r2SCAN+SOC gives holes in CaO$_4$Rh$_2$ (space group Fd-3m, #227) (remark: The undoped crystal's own electrons and holes change the coefficient by 10 μV/K or more up to 10¹⁸ per cm³ at 900 K, and the second set's often at heavier doping and lower temperature too. Those values hang on the gap, and on giving electrons and holes the same relaxation time. r2SCAN usually makes a gap too narrow. HSE06 gives these bands a gap of 3.12 eV) a Seebeck coefficient at 600 K (doping 1e+18 per cm³) of 801 μV/K, a Seebeck coefficient at 600 K (doping 1e+19 per cm³) of 602 μV/K, a Seebeck coefficient at 600 K (doping 1e+20 per cm³) of 404 μV/K and a Seebeck coefficient at 600 K (doping 1e+21 per cm³) of 207 μV/K. HSE06+SOC predicts that holes in Th3P4-type zirconium(IV) nitride has a Seebeck coefficient at 600 K (doping 1e+18 per cm³) of 632 μV/K, a Seebeck coefficient at 600 K (doping 1e+19 per cm³) of 435 μV/K, a Seebeck coefficient at 600 K (doping 1e+20 per cm³) of 246 μV/K and a Seebeck coefficient at 600 K (doping 1e+21 per cm³) of 95 μV/K. r2SCAN+SOC predicts that CB electrons in beta-gallium(II) sulfide has a Seebeck coefficient at 600 K (doping 1e+18 per cm³) of -642 μV/K, a Seebeck coefficient at 600 K (doping 1e+19 per cm³) of -444 μV/K, a Seebeck coefficient at 600 K (doping 1e+20 per cm³) of -250 μV/K and a Seebeck coefficient at 600 K (doping 1e+21 per cm³) of -94 μV/K. HSE06+SOC gives electrons in Sr3Co(CN)3 (space group P63/m) a Seebeck coefficient at 600 K (doping 1e+18 per cm³) of -567 μV/K, a Seebeck coefficient at 600 K (doping 1e+19 per cm³) of -370 μV/K, a Seebeck coefficient at 600 K (doping 1e+20 per cm³) of -184 μV/K and a Seebeck coefficient at 600 K (doping 1e+21 per cm³) of -58 μV/K. r2SCAN+SOC predicts that holes in CdCu$_2$Se$_2$SnTe$_2$ (space group Fmm2, #42) (remark: The undoped crystal's own electrons and holes change the coefficient by 10 μV/K or more up to 10¹⁹ per cm³ at 300 K, up to 10²⁰ at 600 K and up to 10²⁰ at 900 K, and the second set's often at heavier doping and lower temperature too. Those values, of which some even have their sign reversed, hang on the overlap, and on giving electrons and holes the same relaxation time. r2SCAN can close a real gap. HSE06 gives these bands a gap of 0.39 eV) has a Seebeck coefficient at 600 K (doping 1e+18 per cm³) of -32 μV/K, a Seebeck coefficient at 600 K (doping 1e+19 per cm³) of -5 μV/K, a Seebeck coefficient at 600 K (doping 1e+20 per cm³) of 133 μV/K and a Seebeck coefficient at 600 K (doping 1e+21 per cm³) of 93 μV/K. r2SCAN+SOC gives CB electrons in BiSb$_7$Te$_{12}$ (space group C2/m, #12) (remark: The undoped crystal's own electrons and holes change the coefficient by 10 μV/K or more up to 10¹⁸ per cm³ at 300 K, up to 10¹⁹ at 600 K and up to 10²⁰ at 900 K, and the second set's often at heavier doping and lower temperature too. Those values, of which some even have their sign reversed, hang on the gap, and on giving electrons and holes the same relaxation time. r2SCAN usually makes a gap too narrow. In the DFT code and without spin-orbit coupling, HSE06 gives these bands a gap of 0.48 eV) a Seebeck coefficient at 600 K (doping 1e+18 per cm³) of 38 μV/K, a Seebeck coefficient at 600 K (doping 1e+19 per cm³) of -69 μV/K, a Seebeck coefficient at 600 K (doping 1e+20 per cm³) of -105 μV/K and a Seebeck coefficient at 600 K (doping 1e+21 per cm³) of -37 μV/K. HSE06+SOC gives CB electrons in LaMg$_3$Sb$_3$ (space group R-3, #148) a Seebeck coefficient at 600 K (doping 1e+18 per cm³) of -675 μV/K, a Seebeck coefficient at 600 K (doping 1e+19 per cm³) of -477 μV/K, a Seebeck coefficient at 600 K (doping 1e+20 per cm³) of -280 μV/K and a Seebeck coefficient at 600 K (doping 1e+21 per cm³) of -88 μV/K. hybrid DFT (HSE06) predicts that valence-band holes in TlErSe$_{2}$ (space group R$\bar{3}$m, no. 166) has a Seebeck coefficient at 600 K (doping 1e+18 per cm³) of 425 μV/K, a Seebeck coefficient at 600 K (doping 1e+19 per cm³) of 233 μV/K and a Seebeck coefficient at 600 K (doping 1e+20 per cm³) of 84 μV/K. r2SCAN+SOC gives CB electrons in silica (SiO$_2$) (space group Ibam, #72) a Seebeck coefficient at 600 K (doping 1e+18 per cm³) of -496 μV/K, a Seebeck coefficient at 600 K (doping 1e+19 per cm³) of -301 μV/K and a Seebeck coefficient at 600 K (doping 1e+20 per cm³) of -126 μV/K. hybrid DFT (HSE06) predicts that CB electrons in NaCl-type erbium antimonide has a Seebeck coefficient at 600 K (doping 1e+18 per cm³) of -9 μV/K, a Seebeck coefficient at 600 K (doping 1e+19 per cm³) of -9 μV/K, a Seebeck coefficient at 600 K (doping 1e+20 per cm³) of -10 μV/K and a Seebeck coefficient at 600 K (doping 1e+21 per cm³) of -16 μV/K. r2SCAN+SOC gives CB electrons in Cu$_2$O$_{14}$Sr$_9$Zn$_4$ (space group C2/m, #12) a Seebeck coefficient at 600 K (doping 1e+18 per cm³) of -531 μV/K, a Seebeck coefficient at 600 K (doping 1e+19 per cm³) of -334 μV/K and a Seebeck coefficient at 600 K (doping 1e+20 per cm³) of -148 μV/K. r2SCAN+SOC predicts that holes in In$_3$ScTe$_6$Y$_2$ (space group C2/m, #12) (remark: The undoped crystal's own electrons and holes change the coefficient by 10 μV/K or more up to 10¹⁹ per cm³ at 300 K, up to 10¹⁹ at 600 K and up to 10²⁰ at 900 K, and the second set's often at heavier doping and lower temperature too. Those values, of which some even have their sign reversed, hang on the overlap, and on giving electrons and holes the same relaxation time. r2SCAN can close a real gap. HSE06 gives these bands no gap) has a Seebeck coefficient at 600 K (doping 1e+18 per cm³) of -13 μV/K, a Seebeck coefficient at 600 K (doping 1e+19 per cm³) of -6 μV/K and a Seebeck coefficient at 600 K (doping 1e+20 per cm³) of 41 μV/K.